Ag2In2TeSe3 (space group C2), N on Te's site, in the growth that favours it most | r2SCAN+rVV10 with HSE06 band edges | defect formation energy ΔH_D,q (q = 0, E_F = E_V): 3.76 eV | defect formation energy ΔH_D,q (q = -1, E_F = E_V): 3.81 eV